First-principles data

crystal, space group, case, functional, remark, result, experiment
RbRhF6, R-3m, -, r2SCAN meta-GGA, -, maximum local spin moment 1.121 μB, -
CrF5Mg, No. 15, spins up-down-up-down, GGA-PBEsol, -, maximum local spin moment 2.774 μB; total energy with respect to the solution started from parallel spins 3.344 meV per Cr atom, -
CdHgMn2S4, No. 121, -, GGA-PBEsol, -, maximum local spin moment 4.145 μB, -
MnS2, No. 166, -, r2SCAN+rVV10, -, maximum local spin moment 3.107 μB; orbital contribution to the magnetic moment of the most magnetic element 0.003 μB, "MnS2 (Pa-3): ordered moment 5 μB (for Mn, 4.2 K)"
Na3Sr3La3OF17, P1, -, vdW-DF-cx, -, maximum local spin moment 0.857 μB, -
Cr2Ni21B6, Fm-3m, -, GGA-PBE, -, maximum local spin moment 2.640 μB, -
CuF6Ge, No. 163, -, r2SCANh, -, maximum local spin moment 0.859 μB, -
Co3Cu2Ni, No. 187, "(11-20) surface, 6.2 Å film", HISS, "doubtful: the run may have ended in a false, metastable or unconverged electronic or spin state", maximum local spin moment 2.236 μB, -
CeIrO6Sr2, No. 14, "(010) surface, 5.8 Å film", r2SCAN meta-GGA, -, maximum local spin moment 0.452 μB, -
AgGdOSe, No. 129, on the lattice of LaAgOSe, DSH, -, maximum local spin moment 6.936 μB, -
BaMnWO6, P312, +2% uniaxial strain along [11-20], PBEsol+U+SOC, -, maximum local spin moment 3.049 μB; maximum absolute local orbital moment 0.026 μB, -
Ba6Ni5O15, R32, -1% biaxial strain in the (10-10) plane, GGA-PBEsol, -, maximum local spin moment 1.488 μB; energy relative to the unstrained structure 2.065 meV atom⁻¹; average in-plane stress (tensile positive) -2.176 GPa, -
MnS3Zr, No. 11, -, HSE06 hybrid DFT, -, maximum local spin moment 4.403 μB, -